Simulation summary

orthorhombic MoMn2Ir in Imm2, No. 44; r2SCAN; energy above the convex hull 131 meV atom⁻¹; cohesive energy of the solid 4.98 eV atom⁻¹; DOS(EF) 0.42 per eV per atom; unrenormalised electronic heat capacity coefficient 3.92 mJ/(mol K²); volumetric mass density 11.65 g/cm³; spin-orbit-corrected formation energy per atom -0.175 eV atom⁻¹
Ca4AuZn2 in I4/mmm; r2SCAN; energy above the convex hull 101 meV atom⁻¹; cohesive energy of the solid 2.43 eV atom⁻¹; DOS(EF) 0.60 per eV per atom; unrenormalised electronic heat capacity coefficient 9.87 mJ/(mol K²); volumetric mass density 4.20 g/cm³; spin-orbit-corrected formation energy per atom -0.331 eV atom⁻¹
tetragonal Ru2MoGa in P4/mmm, No. 123; r2SCAN; energy above the convex hull 30 meV atom⁻¹; cohesive energy of the solid 5.47 eV atom⁻¹; DOS(EF) 0.57 per eV per atom; unrenormalised electronic heat capacity coefficient 5.36 mJ/(mol K²); volumetric mass density 10.9 g/cm³
Pd4GaAl3 in R-3m; r2SCAN; energy above the convex hull 51 meV atom⁻¹; cohesive energy of the solid 4.56 eV atom⁻¹; DOS(EF) 0.30 per eV per atom; unrenormalised electronic heat capacity coefficient 5.60 mJ/(mol K²); volumetric mass density 8.39 g/cm³
Ag3Au4 in I4/mmm; r2SCAN; energy above the convex hull 43 meV atom⁻¹; cohesive energy of the solid 3.22 eV atom⁻¹; DOS(EF) 0.25 per eV per atom; unrenormalised electronic heat capacity coefficient 4.20 mJ/(mol K²); volumetric mass density 14.97 g/cm³; spin-orbit-corrected formation energy per atom -0.023 eV atom⁻¹
monoclinic Ti2Nb3Zn2 in C2/m, No. 12; r2SCAN; energy above the convex hull 70 meV atom⁻¹; cohesive energy of the solid 4.60 eV atom⁻¹; DOS(EF) 0.90 per eV per atom; unrenormalised electronic heat capacity coefficient 14.84 mJ/(mol K²); volumetric mass density 7.19 g/cm³
hexagonal Zr3Ti3CoAs2 in P-62m, No. 189; r2SCAN; energy above the convex hull 16 meV atom⁻¹; cohesive energy of the solid 5.43 eV atom⁻¹; DOS(EF) 1.01 per eV per atom; unrenormalised electronic heat capacity coefficient 21.51 mJ/(mol K²); volumetric mass density 6.64 g/cm³
La2Ru2Sn in C2/c; r2SCAN; energy above the convex hull 34 meV atom⁻¹; cohesive energy of the solid 5.22 eV atom⁻¹; DOS(EF) 0.34 per eV per atom; unrenormalised electronic heat capacity coefficient 4.05 mJ/(mol K²); volumetric mass density 8.37 g/cm³; spin-orbit-corrected formation energy per atom -0.482 eV atom⁻¹
monoclinic La6Co3Zn in P2_1/m, No. 11; r2SCAN; energy above the convex hull 115 meV atom⁻¹; cohesive energy of the solid 3.93 eV atom⁻¹; DOS(EF) 0.74 per eV per atom; unrenormalised electronic heat capacity coefficient 17.5 mJ/(mol K²); volumetric mass density 6.40 g/cm³
Ca2MgPt3Ga4 in P-4m2; r2SCAN; energy above the convex hull 54 meV atom⁻¹; cohesive energy of the solid 4.25 eV atom⁻¹; DOS(EF) 0.48 per eV per atom; unrenormalised electronic heat capacity coefficient 11.2 mJ/(mol K²); volumetric mass density 8.37 g/cm³; spin-orbit-corrected formation energy per atom -0.807 eV atom⁻¹
monoclinic Mg3Pt2Si4 in C2/m, No. 12; r2SCAN; energy above the convex hull 94 meV atom⁻¹; cohesive energy of the solid 4.37 eV atom⁻¹; DOS(EF) 0.27 per eV per atom; unrenormalised electronic heat capacity coefficient 5.76 mJ/(mol K²); volumetric mass density 6.31 g/cm³; spin-orbit-corrected formation energy per atom -0.458 eV atom⁻¹
LaCo4B in P6/mmm; r2SCAN; energy above the convex hull 96 meV atom⁻¹; cohesive energy of the solid 4.94 eV atom⁻¹; DOS(EF) 0.56 per eV per atom; unrenormalised electronic heat capacity coefficient 7.98 mJ/(mol K²); volumetric mass density 8.20 g/cm³
rhombohedral Ca2Rh3Ir in R-3m, No. 166; r2SCAN; energy above the convex hull 7 meV atom⁻¹; cohesive energy of the solid 5.07 eV atom⁻¹; DOS(EF) 0.78 per eV per atom; unrenormalised electronic heat capacity coefficient 10.98 mJ/(mol K²); volumetric mass density 9.11 g/cm³; spin-orbit-corrected formation energy per atom -0.473 eV atom⁻¹
monoclinic Mn3Ga4 in C2/m, No. 12; r2SCAN; energy above the convex hull 65 meV atom⁻¹; cohesive energy of the solid 3.15 eV atom⁻¹; DOS(EF) 0.41 per eV per atom; unrenormalised electronic heat capacity coefficient 6.86 mJ/(mol K²); volumetric mass density 6.78 g/cm³
monoclinic Ba3Sr2Au3 in Cm, No. 8; r2SCAN; energy above the convex hull 76 meV atom⁻¹; cohesive energy of the solid 3.06 eV atom⁻¹; DOS(EF) 0.76 per eV per atom; unrenormalised electronic heat capacity coefficient 14.32 mJ/(mol K²); volumetric mass density 5.40 g/cm³; spin-orbit-corrected formation energy per atom -0.561 eV atom⁻¹
orthorhombic ScNiAs in Pnma, No. 62; r2SCAN; energy above the convex hull 0.0 meV atom⁻¹; cohesive energy of the solid 4.94 eV atom⁻¹; DOS(EF) 0.05 per eV per atom; unrenormalised electronic heat capacity coefficient 0.36 mJ/(mol K²); volumetric mass density 6.52 g/cm³
tetragonal SrAg6Ga2 in P4/mmm, No. 123; r2SCAN; energy above the convex hull 29 meV atom⁻¹; cohesive energy of the solid 2.92 eV atom⁻¹; DOS(EF) 0.39 per eV per atom; unrenormalised electronic heat capacity coefficient 8.19 mJ/(mol K²); volumetric mass density 8.16 g/cm³
tetragonal LaRhIrSb2 in P4/nmm, No. 129; r2SCAN; energy above the convex hull 0.0 meV atom⁻¹; cohesive energy of the solid 5.19 eV atom⁻¹; DOS(EF) 0.59 per eV per atom; unrenormalised electronic heat capacity coefficient 6.90 mJ/(mol K²); volumetric mass density 10.26 g/cm³; spin-orbit-corrected formation energy per atom -0.861 eV atom⁻¹
hexagonal Cr2Cu3Sb4 in P6_3/mmc, No. 194; r2SCAN; energy above the convex hull 109 meV atom⁻¹; cohesive energy of the solid 3.16 eV atom⁻¹; DOS(EF) 0.41 per eV per atom; unrenormalised electronic heat capacity coefficient 8.64 mJ/(mol K²); volumetric mass density 7.80 g/cm³; spin-orbit-corrected formation energy per atom 0.046 eV atom⁻¹
orthorhombic SrPd3Sn in Imma, No. 74; r2SCAN; energy above the convex hull 72 meV atom⁻¹; cohesive energy of the solid 4.08 eV atom⁻¹; DOS(EF) 0.44 per eV per atom; unrenormalised electronic heat capacity coefficient 5.15 mJ/(mol K²); volumetric mass density 7.67 g/cm³; spin-orbit-corrected formation energy per atom -0.599 eV atom⁻¹
tetragonal LaZnBi2 in P4/nmm, No. 129; r²SCAN+rVV10; energy above the convex hull 80 meV atom⁻¹; cohesive energy of the solid 3.36 eV atom⁻¹; DOS(EF) 0.38 per eV per atom; unrenormalised electronic heat capacity coefficient 3.60 mJ/(mol K²); volumetric mass density 9.33 g/cm³; spin-orbit-corrected formation energy per atom -0.586 eV atom⁻¹
orthorhombic Ce3Ag4Sn4 in Immm, No. 71; r2SCAN; energy above the convex hull 0.0 meV atom⁻¹; cohesive energy of the solid 3.89 eV atom⁻¹; DOS(EF) 0.31 per eV per atom; unrenormalised electronic heat capacity coefficient 8.0 mJ/(mol K²); volumetric mass density 8.07 g/cm³; spin-orbit-corrected formation energy per atom -0.569 eV atom⁻¹
triclinic Ni2Pd6Au3 in P-1, No. 2; r2SCAN; energy above the convex hull 53 meV atom⁻¹; cohesive energy of the solid 4.03 eV atom⁻¹; DOS(EF) 0.59 per eV per atom; unrenormalised electronic heat capacity coefficient 15.4 mJ/(mol K²); volumetric mass density 13.5 g/cm³; spin-orbit-corrected formation energy per atom -0.022 eV atom⁻¹
hexagonal CaNb3Se6 in P6_3/mcm, No. 193; r2SCAN; energy above the convex hull 0.0 meV atom⁻¹; cohesive energy of the solid 4.96 eV atom⁻¹; DOS(EF) 0.41 per eV per atom; unrenormalised electronic heat capacity coefficient 9.7 mJ/(mol K²); volumetric mass density 5.55 g/cm³
orthorhombic HfZn4 in Imma, No. 74; r2SCAN; energy above the convex hull 34 meV atom⁻¹; cohesive energy of the solid 2.63 eV atom⁻¹; DOS(EF) 0.41 per eV per atom; unrenormalised electronic heat capacity coefficient 4.90 mJ/(mol K²); volumetric mass density 9.37 g/cm³; spin-orbit-corrected formation energy per atom -0.179 eV atom⁻¹
tetragonal Ag4AuGa3 in I4/mmm, No. 139; r2SCAN; energy above the convex hull 107 meV atom⁻¹; cohesive energy of the solid 2.91 eV atom⁻¹; DOS(EF) 0.30 per eV per atom; unrenormalised electronic heat capacity coefficient 5.68 mJ/(mol K²); volumetric mass density 10.25 g/cm³; spin-orbit-corrected formation energy per atom 0.014 eV atom⁻¹
trigonal YMgPt2Ga2 in P-3m1, No. 164; r2SCAN; energy above the convex hull 10 meV atom⁻¹; cohesive energy of the solid 4.79 eV atom⁻¹; DOS(EF) 0.43 per eV per atom; unrenormalised electronic heat capacity coefficient 6.12 mJ/(mol K²); volumetric mass density 9.79 g/cm³; spin-orbit-corrected formation energy per atom -0.966 eV atom⁻¹
WNi2Pd6 in C2/m; r2SCAN; energy above the convex hull 94 meV atom⁻¹; cohesive energy of the solid 4.65 eV atom⁻¹; DOS(EF) 0.88 per eV per atom; unrenormalised electronic heat capacity coefficient 18.72 mJ/(mol K²); volumetric mass density 12.35 g/cm³; spin-orbit-corrected formation energy per atom 0.008 eV atom⁻¹
hexagonal La3Ni3Bi in P6_3/m, No. 176; r2SCAN; energy above the convex hull 14 meV atom⁻¹; cohesive energy of the solid 4.56 eV atom⁻¹; DOS(EF) 0.47 per eV per atom; unrenormalised electronic heat capacity coefficient 7.77 mJ/(mol K²); volumetric mass density 7.67 g/cm³; spin-orbit-corrected formation energy per atom -0.556 eV atom⁻¹
cubic CaYPdAg in F-43m, No. 216; r2SCAN; energy above the convex hull 94 meV atom⁻¹; cohesive energy of the solid 3.81 eV atom⁻¹; DOS(EF) 0.61 per eV per atom; unrenormalised electronic heat capacity coefficient 5.72 mJ/(mol K²); volumetric mass density 6.31 g/cm³
hexagonal InW3O9 in P6mm, No. 183; r²SCAN+U; energy above the convex hull 49 meV atom⁻¹; DOS(EF) 0.10 per eV per atom; unrenormalised electronic heat capacity coefficient 3.1 mJ/(mol K²); volumetric mass density 7.44 g/cm³
orthorhombic Y2FeRhGa4 in Amm2, No. 38; r2SCAN; energy above the convex hull 91 meV atom⁻¹; cohesive energy of the solid 4.35 eV atom⁻¹; DOS(EF) 0.43 per eV per atom; unrenormalised electronic heat capacity coefficient 8.08 mJ/(mol K²); volumetric mass density 7.12 g/cm³